Calculated properties

r2SCAN meta-GGA gives the lithium strontium tantalum oxide Li6Sr3Ta2O11 (Pmma) an isochoric heat capacity (50 K) of 57 J/(mol K), an isochoric heat capacity (100 K) of 165 J/(mol K), an isochoric heat capacity (200 K) of 334 J/(mol K), an isochoric heat capacity (298 K) of 422 J/(mol K), an isochoric heat capacity (600 K) of 510 J/(mol K) and an isochoric heat capacity (1000 K) of 535 J/(mol K).
r2SCAN meta-GGA predicts that sulvanite-type Cu3TaS4 (P-43m) has an isochoric heat capacity (50 K) of 52.8 J/(mol K), an isochoric heat capacity (100 K) of 109.6 J/(mol K), an isochoric heat capacity (200 K) of 162.4 J/(mol K), an isochoric heat capacity (298 K) of 180.8 J/(mol K), an isochoric heat capacity (600 K) of 194.4 J/(mol K) and an isochoric heat capacity (1000 K) of 197.6 J/(mol K).
r2SCAN+rVV10 predicts that stannite Cu2ZnSiTe4 (I-42m) has an isochoric heat capacity (50 K) of 76.8 J/(mol K), an isochoric heat capacity (100 K) of 137.6 J/(mol K), an isochoric heat capacity (200 K) of 177.6 J/(mol K), an isochoric heat capacity (298 K) of 188.8 J/(mol K), an isochoric heat capacity (600 K) of 196.8 J/(mol K) and an isochoric heat capacity (1000 K) of 198.4 J/(mol K).
r2SCAN meta-GGA predicts that RbB3N2H12 (P2_1/c) has an isochoric heat capacity (50 K) of 41 J/(mol K), an isochoric heat capacity (100 K) of 77 J/(mol K), an isochoric heat capacity (200 K) of 121 J/(mol K), an isochoric heat capacity (298 K) of 160 J/(mol K), an isochoric heat capacity (600 K) of 265 J/(mol K) and an isochoric heat capacity (1000 K) of 340 J/(mol K).
r2SCAN meta-GGA predicts that K3Tb(PO4)2 (P21/m) has an isochoric heat capacity (50 K) of 56 J/(mol K), an isochoric heat capacity (100 K) of 134 J/(mol K), an isochoric heat capacity (200 K) of 210 J/(mol K), an isochoric heat capacity (298 K) of 252 J/(mol K), an isochoric heat capacity (600 K) of 312 J/(mol K) and an isochoric heat capacity (1000 K) of 333 J/(mol K).
r2SCAN+rVV10 gives SrSb2O4 (C2/m) an isochoric heat capacity (50 K) of 35.0 J/(mol K), an isochoric heat capacity (100 K) of 75.6 J/(mol K), an isochoric heat capacity (200 K) of 121.1 J/(mol K), an isochoric heat capacity (298 K) of 142.8 J/(mol K), an isochoric heat capacity (600 K) of 164.5 J/(mol K) and an isochoric heat capacity (1000 K) of 170.8 J/(mol K).
r2SCAN+rVV10 predicts that the cadmium selenide CdSe (R3m) has an isochoric heat capacity (50 K) of 22.2 J/(mol K), an isochoric heat capacity (100 K) of 37.4 J/(mol K), an isochoric heat capacity (200 K) of 46.0 J/(mol K), an isochoric heat capacity (298 K) of 48.0 J/(mol K), an isochoric heat capacity (600 K) of 49.4 J/(mol K) and an isochoric heat capacity (1000 K) of 49.8 J/(mol K). As measured, CdSe (wurtzite (α), P63mc) has a heat capacity of 49.43 J/(mol K) (298.15 K).
r2SCAN+rVV10 predicts that SnN2H4F2 (C2/m) has an isochoric heat capacity (50 K) of 21.6 J/(mol K), an isochoric heat capacity (100 K) of 49.5 J/(mol K), an isochoric heat capacity (200 K) of 90.0 J/(mol K), an isochoric heat capacity (298 K) of 117.9 J/(mol K), an isochoric heat capacity (600 K) of 160.2 J/(mol K) and an isochoric heat capacity (1000 K) of 183.6 J/(mol K).
r2SCAN+U predicts that MnBa2B6O12 (R-3) has an isochoric heat capacity (50 K) of 65 J/(mol K), an isochoric heat capacity (100 K) of 151 J/(mol K), an isochoric heat capacity (200 K) of 250 J/(mol K), an isochoric heat capacity (298 K) of 315 J/(mol K), an isochoric heat capacity (600 K) of 428 J/(mol K) and an isochoric heat capacity (1000 K) of 481 J/(mol K).
r2SCAN+rVV10 gives ordered Cd0.2Zn0.8Te0.8Se0.2 (Imm2) an isochoric heat capacity (50 K) of 21.0 J/(mol K), an isochoric heat capacity (100 K) of 37.0 J/(mol K), an isochoric heat capacity (200 K) of 46.0 J/(mol K), an isochoric heat capacity (298 K) of 48.0 J/(mol K), an isochoric heat capacity (600 K) of 49.4 J/(mol K) and an isochoric heat capacity (1000 K) of 49.8 J/(mol K).
r2SCAN meta-GGA predicts that cubic NbC has an isochoric heat capacity (50 K) of 4.6 J/(mol K), an isochoric heat capacity (100 K) of 15.4 J/(mol K), an isochoric heat capacity (200 K) of 28.8 J/(mol K), an isochoric heat capacity (298 K) of 37.0 J/(mol K), an isochoric heat capacity (600 K) of 46.0 J/(mol K) and an isochoric heat capacity (1000 K) of 48.4 J/(mol K). In experiments on it, the heat capacity is 37.35 J/(mol K) (NaCl type, ceramic, 293 K).
r2SCAN meta-GGA predicts that Cs2LiAl3F12 (R-3m) has an isochoric heat capacity (50 K) of 79 J/(mol K), an isochoric heat capacity (100 K) of 166 J/(mol K), an isochoric heat capacity (200 K) of 293 J/(mol K), an isochoric heat capacity (298 K) of 358 J/(mol K), an isochoric heat capacity (600 K) of 421 J/(mol K) and an isochoric heat capacity (1000 K) of 439 J/(mol K).
r2SCAN meta-GGA gives C15 Pt2Sr an isochoric heat capacity (50 K) of 35.7 J/(mol K), an isochoric heat capacity (100 K) of 60.0 J/(mol K), an isochoric heat capacity (200 K) of 70.5 J/(mol K), an isochoric heat capacity (298 K) of 72.9 J/(mol K), an isochoric heat capacity (600 K) of 74.4 J/(mol K) and an isochoric heat capacity (1000 K) of 74.7 J/(mol K).
r2SCAN meta-GGA predicts that InO (I4/mmm) has an isochoric heat capacity (50 K) of 9.6 J/(mol K), an isochoric heat capacity (100 K) of 20.8 J/(mol K), an isochoric heat capacity (200 K) of 35.2 J/(mol K), an isochoric heat capacity (298 K) of 41.6 J/(mol K), an isochoric heat capacity (600 K) of 47.6 J/(mol K) and an isochoric heat capacity (1000 K) of 49.0 J/(mol K).
r2SCAN meta-GGA predicts that the strontium scandium aluminum oxide Sr2ScAlO5 (Cmc2_1) has an isochoric heat capacity (50 K) of 24.3 J/(mol K), an isochoric heat capacity (100 K) of 71.1 J/(mol K), an isochoric heat capacity (200 K) of 139.5 J/(mol K), an isochoric heat capacity (298 K) of 174.6 J/(mol K), an isochoric heat capacity (600 K) of 208.8 J/(mol K) and an isochoric heat capacity (1000 K) of 218.7 J/(mol K).
r2SCAN meta-GGA predicts that the silver magnesium fluoride AgMgF6 (P-1) has an isochoric heat capacity (50 K) of 30.4 J/(mol K), an isochoric heat capacity (100 K) of 80.8 J/(mol K), an isochoric heat capacity (200 K) of 140.8 J/(mol K), an isochoric heat capacity (298 K) of 167.2 J/(mol K), an isochoric heat capacity (600 K) of 190.4 J/(mol K) and an isochoric heat capacity (1000 K) of 196.0 J/(mol K).
r2SCAN meta-GGA predicts that the barium bismuth platinum oxide BaBiPtO6 (P312) has an isochoric heat capacity (50 K) of 47.7 J/(mol K), an isochoric heat capacity (100 K) of 90.9 J/(mol K), an isochoric heat capacity (200 K) of 148.5 J/(mol K), an isochoric heat capacity (298 K) of 180.0 J/(mol K), an isochoric heat capacity (600 K) of 211.5 J/(mol K) and an isochoric heat capacity (1000 K) of 219.6 J/(mol K).
r2SCAN meta-GGA predicts that KSmPdO3 (C2/m) has an isochoric heat capacity (50 K) of 28.2 J/(mol K), an isochoric heat capacity (100 K) of 67.2 J/(mol K), an isochoric heat capacity (200 K) of 108.6 J/(mol K), an isochoric heat capacity (298 K) of 126.6 J/(mol K), an isochoric heat capacity (600 K) of 142.8 J/(mol K) and an isochoric heat capacity (1000 K) of 147.0 J/(mol K).
r2SCAN+rVV10 gives Lu2Se3 (Fddd) an isochoric heat capacity (50 K) of 49.5 J/(mol K), an isochoric heat capacity (100 K) of 92.5 J/(mol K), an isochoric heat capacity (200 K) of 115.0 J/(mol K), an isochoric heat capacity (298 K) of 120.0 J/(mol K), an isochoric heat capacity (600 K) of 123.5 J/(mol K) and an isochoric heat capacity (1000 K) of 124.5 J/(mol K).
r2SCAN+U predicts that the magnesium molybdenum oxide MgMo2O4 (Fd-3m) has an isochoric heat capacity (50 K) of 14.7 J/(mol K), an isochoric heat capacity (100 K) of 44.1 J/(mol K), an isochoric heat capacity (200 K) of 100.8 J/(mol K), an isochoric heat capacity (298 K) of 131.6 J/(mol K), an isochoric heat capacity (600 K) of 161.7 J/(mol K) and an isochoric heat capacity (1000 K) of 170.1 J/(mol K).
r2SCAN+rVV10 gives Zn2SnSe4 (I-42m) an isochoric heat capacity (50 K) of 63.7 J/(mol K), an isochoric heat capacity (100 K) of 119.0 J/(mol K), an isochoric heat capacity (200 K) of 156.8 J/(mol K), an isochoric heat capacity (298 K) of 165.9 J/(mol K), an isochoric heat capacity (600 K) of 172.2 J/(mol K) and an isochoric heat capacity (1000 K) of 173.6 J/(mol K).
r2SCAN meta-GGA predicts that the calcium iron phosphide CaFe2P2 (I4/mmm) has an isochoric heat capacity (50 K) of 21.0 J/(mol K), an isochoric heat capacity (100 K) of 58.5 J/(mol K), an isochoric heat capacity (200 K) of 97.5 J/(mol K), an isochoric heat capacity (298 K) of 111.0 J/(mol K), an isochoric heat capacity (600 K) of 121.0 J/(mol K) and an isochoric heat capacity (1000 K) of 123.5 J/(mol K).
r2SCAN+rVV10 gives ordered In0.5Al0.5As (R3m) an isochoric heat capacity (50 K) of 14.0 J/(mol K), an isochoric heat capacity (100 K) of 28.4 J/(mol K), an isochoric heat capacity (200 K) of 41.6 J/(mol K), an isochoric heat capacity (298 K) of 45.8 J/(mol K), an isochoric heat capacity (600 K) of 48.8 J/(mol K) and an isochoric heat capacity (1000 K) of 49.4 J/(mol K).
r2SCAN meta-GGA predicts that the rhodium tin telluride RhSnTe (P2_1/c) has an isochoric heat capacity (50 K) of 24.3 J/(mol K), an isochoric heat capacity (100 K) of 51.9 J/(mol K), an isochoric heat capacity (200 K) of 67.8 J/(mol K), an isochoric heat capacity (298 K) of 71.4 J/(mol K), an isochoric heat capacity (600 K) of 74.1 J/(mol K) and an isochoric heat capacity (1000 K) of 74.4 J/(mol K).